Computed values

| compound | symmetry | system | theory | lowest zone-center optical phonon frequency (negative if imaginary) [cm^-1] |
|---|---|---|---|---|
| NbFePt2 | P4/mmm | lattice fixed to that of NbZnPt2 | PET-OMat-S (machine-learned potential) | 63.23 |
| Mg2Zn2S3Te | Cmmm | on the lattice of Mg2Cd2S3Te | DFT (PBEsol) | -128.5 |